Simulation summary

tetragonal V$_{2}$NaF$_{6}$ (No. 102) / r2SCAN+U / unit cell volume (18 atoms) 222.3 Å³
orthorhombic PtNb (No. 63) / GGA-PBE / unit cell volume 135.0 Å³ / number of formula units Z 4 / volume per atom 16.88 Å³